Simulation summary

intermetallic BaCaMgBi2 (Cmc2_1, no. 36)
functional: HSE06 + spin-orbit coupling
undoped conductivity over relaxation time (300 K): 0.10 ×10¹⁸ per Ω m s
undoped conductivity over relaxation time (600 K): 0.74 ×10¹⁸ per Ω m s
undoped conductivity over relaxation time (900 K): 1.8 ×10¹⁸ per Ω m s

BaAg2SnSe2S2 (C2)
functional: r2SCAN + spin-orbit coupling
remark: The undoped crystal's own electrons and holes change the coefficient by 10 μV/K or more up to 10¹⁸ per cm³ at 900 K, and the second set's often at heavier doping and lower temperature too. Those values hang on the gap, and on giving electrons and holes the same relaxation time. r2SCAN usually makes a gap too narrow. HSE06 gives these bands a gap of 1.10 eV
undoped conductivity over relaxation time (third, 300 K): 5.9e-06 ×10¹⁸ per Ω m s
undoped conductivity over relaxation time (third, 600 K): 0.0049 ×10¹⁸ per Ω m s
undoped conductivity over relaxation time (third, 900 K): 0.060 ×10¹⁸ per Ω m s

Bi2OSe2 (Cmc21)
functional: HSE06 + spin-orbit coupling
undoped conductivity over relaxation time (a, 600 K): 0.0016 ×10¹⁸ per Ω m s
undoped conductivity over relaxation time (a, 900 K): 0.040 ×10¹⁸ per Ω m s
undoped conductivity over relaxation time (b, 600 K): 0.0016 ×10¹⁸ per Ω m s
undoped conductivity over relaxation time (b, 900 K): 0.041 ×10¹⁸ per Ω m s
undoped conductivity over relaxation time (c, 600 K): 0.0013 ×10¹⁸ per Ω m s
undoped conductivity over relaxation time (c, 900 K): 0.032 ×10¹⁸ per Ω m s

InCl (indium chloride) (Cmcm, no. 63)
functional: HSE06 + spin-orbit coupling
undoped conductivity over relaxation time (900 K): 0.0015 ×10¹⁸ per Ω m s

Bi2TmO4Cl (P4/mmm, no. 123)
functional: r2SCAN + spin-orbit coupling
undoped conductivity over relaxation time (a, 900 K): 0.00015 ×10¹⁸ per Ω m s
undoped conductivity over relaxation time (c, 900 K): 9.3e-05 ×10¹⁸ per Ω m s

Ca3BiSb (calcium bismuth antimonide) (Pmmn, no. 59)
functional: r2SCAN + spin-orbit coupling
remark: The undoped crystal's own electrons and holes change the coefficient by 10 μV/K or more up to 10¹⁸ per cm³ at 600 K and up to 10¹⁹ at 900 K, and the second set's often at heavier doping and lower temperature too. Those values hang on the gap, and on giving electrons and holes the same relaxation time. r2SCAN usually makes a gap too narrow
undoped conductivity over relaxation time (600 K): 0.0096 ×10¹⁸ per Ω m s
undoped conductivity over relaxation time (900 K): 0.15 ×10¹⁸ per Ω m s

InAsSe3 (C2/m, no. 12)
functional: HSE06 + spin-orbit coupling
undoped conductivity over relaxation time (600 K): 0.0031 ×10¹⁸ per Ω m s
undoped conductivity over relaxation time (900 K): 0.080 ×10¹⁸ per Ω m s